Computed values

- rhombohedral cadmium titanium oxide: PET-MAD-S 1.6 (machine-learned potential) cell volume V (hexagonal axes) 353.7 Å³, number of formula units Z 6
- Nb$_5$WOs$_2$ (P$\bar{4}$m2): DFT-r2SCAN cell volume V 134.2 Å³, number of atoms in the cell 8, volume per atom 16.77 Å³
- ScZnGaC2 (P-4m2): DFT-PBEsol cell volume V 68.43 Å³, number of formula units Z 1
- α-NiS (P63/mmc): PET-OMAD-S (machine-learned potential) cell volume V (4 atoms) 50.96 Å³
- HfNbN$_2$ (P$\bar{6}$m2): PET-OMat-S (machine-learned potential) cell volume V (Z = 1) 45.02 Å³
- Sn$_3$S$_2$BrCl (Cm): PET-OMat-S (machine-learned potential) cell volume V (14 atoms) 454.5 Å³
- InGa$_3$Te$_4$I$_4$ (P1): HSE06+D3(BJ) cell volume V 408.3 Å³, number of formula units Z 1
- cesium hexafluorotantalate(V) (R$\bar{3}$m): DFT-HSE06 cell volume V (hexagonal axes, Z = 3) 492.6 Å³
- RhPdNi$_2$Ge$_2$ (P4mm): DFT-r2SCAN cell volume V (Z = 1) 79.10 Å³
- Hf$_2$Au$_2$CuZnAl$_2$ (P$\bar{4}$m2): HSE12 cell volume V 134.7 Å³, number of formula units Z 1
- AgAl2B6 (P6/mmm): rSCAN cell volume V 81.94 Å³, number of formula units Z 1
- Ca$_2$ScSe$_3$ (Immm): DFT-PBEsol cell volume V (Z = 2) 276.2 Å³
- BaMnWO$_6$ (P312): MACE-MPA-0 (machine-learned potential) cell volume V 137.9 Å³, number of formula units Z 1
- TiW$_4$ (C2/m): EAM (force field) cell volume V (10 atoms) 162.5 Å³
- orthorhombic ErZrSbO5 (Pca2_1): r2SCAN+rVV10 cell volume V (Z = 4) 497.0 Å³
- ordered Hf$_{0.5}$Ti$_{0.5}$In$_{0.5}$Al$_{0.25}$Ga$_{0.25}$ (Pmm2): SevenNet-0 (machine-learned potential) cell volume V (16 atoms) 302.8 Å³